Calculated properties

Calculations on Sb4P6Se18(100) (P2_1/c, No. 14) (top layer 2 Se, then Se) with r²SCAN+rVV10 yield a surface relaxation Δz of the outer Se atoms (relative to the slab center, outward positive) of -0.04 Å.

Calculations on NiIr2Ca2 (Immm, No. 71) with WC yield a mean density of states in a window of roughly ±0.2 eV centred on EF of 0.559 states/eV per atom.

With r²SCAN+rVV10 with HSE06 band edges, we obtain for a vanadium substitutional on Sn in SnBaS3 (Pnma, No. 62) an emission FWHM at 300 K for electron capture in charge state +1 of 0.42 eV.

Calculations on PtMn2Mo (P4/mmm, No. 123) with PBEsol yield an average volume per atom of 13 Å³ per atom.

With r²SCAN, we obtain for MgNa3N (P4/nmm, No. 129) a ΔHf of -0.2 eV per atom.

Calculations on hexagonal MoC(10-10) on a NaCl-type TbTe(100) substrate with r²SCAN+rVV10 yield a work of separation per unit area of 2.50 J/m^2, a minimum interfacial distance of 2.34 Å and a work function of the film minus that of the substrate of 1.96 eV.

With r²SCAN+U, we obtain for Cu2CsF5 (P2_1/c, No. 14) an energy above the ground-state hull of 0.0 meV per atom and a density ρ of 4.79 g/cc.

With r²SCAN, we obtain for Ba3Sn2 (P43212) a largest linear electro-optic coefficient of 0.73 pm/V, a (n³r)_max of 59.3 pm/V and a largest n³r divided by the dielectric constant along the field of 2.11 pm/V.

Calculations on the nickel 2p core state in spinel Ni2GeO4 (reference: NiAl, in space group 221) with r²SCAN yield a ΔBE (initial-state contribution) of -0.71 eV.

Calculations on AlTaS4 (P2/m) with r²SCAN+rVV10 yield an energy per unit area required to peel a layer from the bulk of 17.9 meV/Å^2, an exfoliation energy per atom of 62 meV per atom, an exfoliation energy E_exf referenced to a more stable stacking sequence of 19.6 meV/Å^2 and a monolayer IP of 6.44 eV.

Calculations on GaN covered by Si0.6Sr0.4O0.97N0.42 with r²SCAN with hybrid band edges (remark: a learned potential made the glass; this method failed a lab check: barrier for electrons) yield a conduction band offset Ec(insulator) − Ec(semiconductor) of 2.31 eV.

With r²SCAN with spin–orbit coupling, we obtain for CB electrons in cubic InN (remark: The undoped crystal's own electrons and holes change the coefficient by 10 μV/K or more up to 10¹⁸ per cm³ at 300 K, up to 10¹⁹ at 600 K and up to 10¹⁹ at 900 K, and the second set's often at heavier doping and lower temperature too. Those values hang on the gap, and on giving electrons and holes the same relaxation time. r2SCAN can close a real gap. HSE06 gives these bands a gap of 0.48 eV) a thermopower at 900 K for a doping level of 1e+18 cm⁻³ of -48 μV K⁻¹ and a thermopower at 900 K for a doping level of 1e+19 cm⁻³ of -66 μV K⁻¹.

With HSE06, we obtain for the (11-20) surface of KZnP (P63/mmc) (6.1 Å film) a conduction band minimum below the vacuum level of 2.6 eV.

With r²SCAN, we obtain for ZnMg5SSe2Te3 (Pm, No. 6) a hole eff. mass (directional harmonic avg.) of 0.706 m_e, a highest phonon frequency at q = 0 for the cell used in the calculation of 319.7 cm-1 and a ΔE_mix vs. Pm Zn6SSe2Te3 and Pm Mg6SSe2Te3 of 19.56 meV per atom.

Calculations on KFr4F5 (I4/m, No. 87) with r²SCAN yield a francium electric field gradient (Vzz) of 12.2 ×10²¹ V/m², an asymmetry parameter η of the Fr EFG tensor of 0.50, a potassium electric field gradient (Vzz) of 2.41 ×10²¹ V/m², an asymmetry parameter η of the K EFG tensor of 0.00, a magnitude of CQ(K) of 3.51 MHz and a K NQR frequency ν_NQR (highest line) of 1.76 MHz.

Calculations on Cu2ScY(211) (Fm-3m, No. 225) with r²SCAN yield a work function of 3.3 eV.

Calculations on VMo2Ir3 (Pmmm) with r²SCAN yield an occupation n_3d per V atom of 3.8, a band center ε_3d − EF of occupied V states of -1.95 eV, an occupation n_4d per Mo atom of 5.2, a band center ε_4d − EF of occupied Mo states of -3.02 eV, an occupation n_5d per Ir atom of 7.8 and a band center ε_5d − EF of occupied Ir states of -3.50 eV.

Calculations on Cu5Ge (C2/m, No. 12) with SevenNet-0 (machine-learned potential) yield a modulus of rigidity (Hill average) of 22.99 GPa, an E_VRH of 65.07 GPa, a ν (Hill average) of 0.415, a polycrystalline longitudinal sound velocity of 4.264 km/s, a vt (polycrystal) of 1.627 km/s and a Debye temperature (elastic) of 237.1 K.

Calculations on TaRb3SeTe3 (R3m, No. 160) with LDA yield a me* of 0.92 m_e.

Calculations on Sc3CoSn3 (C2/m) with r²SCAN yield a size of the spin moment per cobalt atom with spin-orbit interaction included of 1.19 μB.

Calculations on ZnZr4Hf (P4/mmm, No. 123) with r²SCAN yield a distance between the nearest zirconium and zinc atoms of 2.91 Å and a distance between the nearest hafnium and zirconium atoms of 3.17 Å.

Calculations on MnAgTlI4 (I-4, No. 82) with r²SCAN+U+rVV10 yield a largest on-site spin moment (sphere-integrated) of 4.56 μB.

With r²SCAN+rVV10, we obtain for Cs3Au2I7 (I4/mmm) a free-carrier plasma energy without interband screening of 2.63 eV, a minimum unscreened plasma energy over polarizations of 0.25 eV, a lowest plasmon energy of 1.29 eV, an optical transparency window width ΔE above the plasmon of 0.05 eV, a fraction of incident sunlight absorbed by an opaque specimen of 68 % and a visible transmittance T_vis at a film thickness of 10 nm of 75 %.

Calculations on LiSr2(CN2)I3 (Fd-3m) with r²SCAN yield a ΔE(VB1–VB2) of 0.00 eV.